Y2ScRhGa3Si2 (Amm2); DFT-r2SCAN; Vzz(Rh): 4.35 ×10²¹ V/m²; η of the EFG at Rh: 0.82; Vzz(Si): -3.82 ×10²¹ V/m²; η of the EFG at Si: 0.21
Tm4O4(BO3)Cl (P21/c), N on O's site, site 4e at 0.27 0.11 0.96; DD-RSH-CAM (remark: 4f levels left out); (0/1-) thermodynamic transition level above the valence band edge: 3.61 eV; (0/1-) thermodynamic transition level below the conduction band edge: 4.46 eV
YPd7Cu5 (Imm2); DFT-r2SCAN; unscreened plasma energy of the conduction electrons: 3.93 eV; smallest principal value of unscreened ħω_p: 3.67 eV; energy of the lowest-lying plasmon: 7.88 eV; LSPR quality factor −ε′/ε″ (λ = 633 nm): 0.19; solar-weighted absorptance of an optically thick sample: 38 %; VLT (10 nm film): 24 %
TiCd2Sb (P4/nmm); DFT-r2SCAN; calculated band-gap energy: 0.00 eV
Ga3Si2As3(11-20) surface (R3m); DFT-r2SCAN; surface energy: 0.84 J/m2
KScHBP2O9 (P-1); DFT-r2SCAN; size of the Sc NMR quadrupolar coupling CQ: 7.85 MHz; maximum scandium nuclear quadrupole resonance (NQR) frequency: 1.67 MHz; Vzz(H): 4.05 ×10²¹ V/m²; η of the EFG at H: 0.11; size of the H NMR quadrupolar coupling CQ: 0.280 MHz; maximum hydrogen nuclear quadrupole resonance (NQR) frequency: 0.218 MHz
TiAu3Zn3 (R-3); DFT-r2SCAN; magnetic moment per atom: 0.15 μ_B/atom
TiCu2 (I4/mmm); DFT-r2SCAN; reflectance dip wavelength: 420 nm; reflectance at the dip: 41 %
CsNaHgS2 (C2/m), Na_i (q = 0), 30 atoms per supercell, pure elements as reference; DFT-r2SCAN; ΔEf: 0.77 eV
MgCd3S4 (P-43m), Cd_Mg; DD-RSH-CAM (remark: further charges may be stable); (2+/0) thermodynamic transition level above the valence band edge: 0.29 eV; (2+/0) thermodynamic transition level below the conduction band edge: 3.09 eV
Mn2FeAuN (P4/mmm); r2SCAN + spin-orbit coupling; spin part of the magnetisation: 1.83 T
NdRhSi3(101) surface (I4mm), outermost layer Si, subsurface Si and Rh; DFT-r2SCAN; work function Φ: 4.85 eV
La2YSi2 (P4/mbm); DFT-r2SCAN; Vzz(Si): 2.67 ×10²¹ V/m²; η of the EFG at Si: 0.11
Cu3VS4 (100) covered by KPrO2 (10-14); r2SCAN+rVV10; closest atomic contact across the interface: 1.82 Å
BaSn2Ge2 (I4/mmm); PET-OMat-S (machine-learned potential); G_VRH: 6.26 GPa; E_Hill: 17.97 GPa; C11: 50.99 GPa; C12: 40.70 GPa; C13: 43.05 GPa; C33: 72.06 GPa
Ce4Co2Sn5 (C2/m); DFT-r2SCAN; calculated band-gap energy: 0.00 eV